Formula  Symmetry  Theory  Remark  Result
LaRhSb  Pnma  r²SCAN+rVV10  -  cell volume (12 atoms) 278.2 Å³; volume per atom 23.18 Å³
F₄NaY  P4/mmm  PBEsol  -  volume of the unit cell 78.08 Å³; number of formula units Z 1
Fe₂MnNiPt₂  P4/mmm  AM05  not the ground state  unit cell volume 76.89 Å³; number of atoms in the cell 6
Co₂MoO₈V  C2/m  PBE+U  -  volume of the conventional unit cell 591.8 Å³; number of formula units Z 4
Pb₄STe₃  R3m  r2SCAN  -  conventional cell volume (hexagonal axes, 24 atoms) 818.8 Å³
Cs₄In₄PoTe₃  I4mm  r²SCAN+rVV10  -  unit cell volume (24 atoms) 1023 Å³
Pb₅S₄Se₂Sn  P3̄m1  PBEsol  -  unit cell volume 312.8 Å³; number of formula units Z 1
CsO₆Ti₃  C2/m  r2SCAN  -  volume of the conventional unit cell (40 atoms) 590.8 Å³
Pb₂Ru₂Sr  I4/mmm  TM  -  unit cell volume (Z = 2) 239.7 Å³; volume per atom 23.97 Å³
Al4PAs3  Pmm2  CHGNet 0.3.0 (machine-learned potential)  -  conventional cell volume (8 atoms) 181.7 Å³
Cu₂Ti  Cmcm  PBEsol  -  conventional cell volume 154.1 Å³; number of formula units Z 4
InPd₆Sb  P4/mmm  r2SCAN  -  volume of the unit cell (Z = 1) 128.9 Å³
Ta3VB4  Pm  PET-OMat-S (machine-learned potential)  -  unit cell volume 87.02 Å³; number of formula units Z 1
GaGeS₃  P3̄1m  PET-OMAD-S+D3(BJ) (machine-learned potential)  -  unit cell volume (10 atoms) 191.7 Å³; volume per atom 19.17 Å³
MoAl5  P321  HSE12s  -  unit cell volume 906.6 Å³; number of formula units Z 10; volume per atom 15.11 Å³
Ag₂LaScSn₂  P3m1  r2SCAN  -  unit cell volume 145.0 Å³; number of atoms in the cell 6
HgS₂Sn  P3̄m1  LDA  -  volume of the unit cell 94.58 Å³; number of formula units Z 1; volume per atom 23.64 Å³
Sc3Ni2Si2  C2/m  PBE  -  unit cell volume 462.8 Å³; number of atoms in the cell 28
stannite-type Cu₂GeSe₄Zn  -  PBE  -  volume of the unit cell (16 atoms) 367.3 Å³
AsNa₂S₄Sb  P2₁  r²SCAN+rVV10  -  unit cell volume (Z = 2) 365.9 Å³
MgTe₅Zn₄  P3m1  r2SCAN  -  unit-cell volume 591.8 Å³; number of formula units Z 2; volume per atom 29.59 Å³
AgBaP  P6₃/mmc  PET-OMAD-S (machine-learned potential)  -  cell volume V (Z = 2) 151.1 Å³
Na2Se  P-3m1  vdW-DF-cx  -  conventional cell volume (Z = 1) 82.58 Å³
La₆N₁₄ThZr₇  R3̄  r2SCAN  -  volume of the conventional unit cell (hexagonal axes) 1225 Å³; number of atoms in the cell 84